r2SCAN+rVV10 predicts that RuSe (P4/nmm) has a minimum ruthenium–selenium bond distance d$_{min}$ of 2.41 angstrom. r²SCAN predicts that SnMn$_{2}$ (Pnma) has a minimum manganese–tin bond distance d$_{min}$ of 2.78 angstrom. r²SCAN predicts that Ir$_{4}$Tb$_{3}$Ge$_{13}$ (Pm$\bar{3}$n) has a minimum iridium–germanium bond distance d$_{min}$ of 2.49 angstrom, a shortest Ge–Ge distance of 2.60 angstrom and a minimum terbium–germanium bond distance d$_{min}$ of 3.13 angstrom. r2SCAN+rVV10 gives C14H18N2O (P-1) a minimum hydrogen–nitrogen bond distance d$_{min}$ of 1.04 angstrom, a minimum carbon–hydrogen bond distance d$_{min}$ of 1.08 angstrom, a minimum carbon–oxygen bond distance d$_{min}$ of 1.24 angstrom, a minimum carbon–nitrogen bond distance d$_{min}$ of 1.29 angstrom and a shortest C–C distance of 1.38 angstrom.